Computed values

Formula & Symmetry & Functional & Result \\
\hline
V3O4F2 & Pc & HSE06 & calculated VBM–CBM gap 1.80 eV \\
hexagonal Al$_{3}$Ni$_{2}$Ti$_{3}$ & P$\bar{6}$2m & r2SCAN & resistivity–mean free path product along the worst axis 23.1 ×10⁻¹⁶ Ω m² \\
Cd3SSe2 & C2/m & HSE06 & calculated VBM–CBM gap 0.61 eV \\
cubic Br$_{6}$Cl$_{2}$MnNa$_{6}$ & Fm$\bar{3}$m & r2SCAN+U+rVV10 & asymmetry parameter of the electric field gradient at Br 0.00; abs(C$_{Q}$) for Br 51.9 MHz; highest Br NQR frequency 26.0 MHz; electric field gradient (EFG) V$_{zz}$ at chlorine nuclei 0.00 ×10²¹ V/m² \\
monoclinic CsI$_{6}$Ta(10$\bar{1}$) & C2/c & r2SCAN+rVV10 & surface ionization energy 6.18 eV \\
monoclinic CaCrLaO$_{6}$Sn & Pc & r2SCAN+U & mean Bader charge on calcium atoms 1.61 e; mean Bader charge on lanthanum atoms 2.15 e; mean Bader charge on chromium atoms 1.89 e; mean Bader charge on tin atoms 2.55 e; mean Bader charge on oxygen atoms -1.37 e \\
trigonal O$_{8}$Rb$_{3}$TlV$_{2}$ & P$\bar{3}$m1 & r2SCAN & Rb 4p PDOS per atom integrated over occupied states 6.0; occupied Rb 4p band center relative to the valence band maximum -8.53 eV; Tl 6s PDOS per atom integrated over occupied states 0.7; occupied Tl 6s band center relative to the valence band maximum -5.57 eV; Tl 6p PDOS per atom integrated over occupied states 0.7; occupied Tl 6p band center relative to the valence band maximum -3.30 eV \\
trigonal Ir$_{2}$RhSc$_{3}$ & P$\bar{3}$m1 & r2SCAN & shear modulus G 70.9 GPa; Young's modulus E 187 GPa; Poisson's coefficient ν 0.32; mass density 10.4 g/cm3; hydrostatic bulk modulus 170 GPa; universal elastic anisotropy index 0.07 \\